Calculated properties

PBE0 gives Ni2NbAl in Fm-3m a total magnetic moment of 0.00 μB/formula unit.

r2SCAN+rVV10 predicts that YSCl in Pmmn has a total magnetic moment of 0.00 μB/formula unit.

PBEsol gives RuAlTi2O6 in R3 (remark: another spin order may be lower) a total magnetic moment of 0.85 μB/formula unit.

r2SCAN gives NaBr2 in R-3m a total magnetic moment of 0.00 μB/formula unit.

r2SCAN+U+rVV10 gives GaCo2BiO5 in Cmcm a total magnetic moment of 0.00 μB/formula unit.

r2SCAN+U gives MoSrTlF6 in P-31c a total magnetic moment of 3.00 μB/formula unit.

r2SCAN+U predicts that NiRbF4 in P4/mmm (remark: the magnetic order is undecided) has a total magnetic moment of 0.00 μB/formula unit.

r2SCAN+rVV10 gives AlZn2O2N in Cmc21 a total magnetic moment of 0.00 μB/formula unit.

r2SCAN+rVV10 predicts that berlinite (AlPO4) in P3121 has a total magnetic moment of 0.00 μB/formula unit.

r2SCAN gives Fe7Ca2O11 in C2/m a total magnetic moment of 0.00 μB/formula unit.

r2SCAN gives UB2C in Pmma a total magnetic moment of 0.00 μB/formula unit.

r2SCAN+rVV10 predicts that Mn7Ni16Si6 in Fm-3m (remark: the magnetic order is undecided) has a total magnetic moment of 31.11 μB/formula unit.

r2SCAN+rVV10 predicts that MnAs2Se4 in C2/m has a total magnetic moment of 0.00 μB/formula unit.

r2SCAN predicts that ScMgKF6 in P4mm has a total magnetic moment of 0.00 μB/formula unit.

r2SCAN predicts that NaCsF2 in P4/nmm has a total magnetic moment of 0.00 μB/formula unit.

r2SCAN gives K2NiF4-type RuBa2O4 a total magnetic moment of 2.04 μB/formula unit.

r2SCAN predicts that GaNi3KS2 in R-3m has a total magnetic moment of 0.00 μB/formula unit.

r2SCAN+rVV10 predicts that marcasite-type osmium ditelluride has a total magnetic moment of 0.00 μB/formula unit.

MS-B86bl gives lanthanum iron oxide in Pnma (remark: other calculations of this phase find no net moment) a total magnetic moment of 1.0 μB/formula unit.

HSE06 predicts that Sn2TiO6 in P42/mnm has a total magnetic moment of 0.00 μB/formula unit.

r2SCAN+rVV10 predicts that ScCo in Pm-3m has a total magnetic moment of 0.20 μB/formula unit.

HSEsol gives PtSn2VSe8 in P3m1 (remark: another spin order may be lower) a total magnetic moment of 1.07 μB/formula unit.

PBEsol predicts that Heusler SnCo2Ti has a total magnetic moment of 1.99 μB/formula unit.

PBE gives Co2LaAs2 in I4/mmm a total magnetic moment of 1.66 μB/formula unit.